First-principles data

Within MEAM (force field), MnCo (Cmmm) (remark: not the ground state) is found to have a volume of the conventional unit cell (Z = 6) of 137.3 Å³ and a volume per atom of 11.44 Å³.
HfFeSi3 (P6_3/mmc, hexagonal) was studied in r²SCAN, where its volume of the conventional unit cell (10 atoms) equals 146.4 Å³ and its volume per atom equals 14.64 Å³.
barium boride (Pm-3m, cubic) was studied in GGA-PBE, where its volume of the conventional unit cell equals 77.90 Å³, its number of atoms in the cell equals 7 and its volume per atom equals 11.13 Å³.
Within HSE, MnFeCo2Ni8 (Fmm2, orthorhombic) (remark: doubtful: the cell isn't fully relaxed) is found to have a volume of the conventional unit cell (48 atoms) of 560.4 Å³ and a volume per atom of 11.68 Å³.
Cd5Zn2Se2Te5 (R3m, rhombohedral) was studied in SevenNet-l3i5+D3(BJ) (machine-learned potential), where its volume of the conventional unit cell (hexagonal axes, 42 atoms) equals 1305 Å³.
Within r²SCAN, Li4AlGa3O8 (P1) is found to have a volume of the conventional unit cell of 169.3 Å³ and a number of formula units Z of 1.
CdHg4Se5 (Imm2, orthorhombic) was studied in Stillinger-Weber (force field), where its volume of the conventional unit cell equals 561.1 Å³, its number of formula units Z equals 2 and its volume per atom equals 28.06 Å³.
Within PET-MAD-S 1.6 (machine-learned potential), lanthanum yttriate (P3m1, trigonal) is found to have a volume of the conventional unit cell of 74.90 Å³ and a number of atoms in the cell of 5.
Ti2Se5S (Pm) was studied in rev-vdW-DF2, where its volume of the conventional unit cell equals 165.4 Å³ and its number of formula units Z equals 1.
Within SevenNet-0 (machine-learned potential), NiFe (C2/m, monoclinic) is found to have a volume of the conventional unit cell of 89.10 Å³ and a number of formula units Z of 4.
MgAgP (F-43m, cubic) was studied in r²SCAN, where its volume of the conventional unit cell equals 226.5 Å³ and its number of atoms in the cell equals 12.
Y2Sc4C3S3 (C2/c) was studied in r²SCAN, where its volume of the conventional unit cell (48 atoms) equals 799.7 Å³.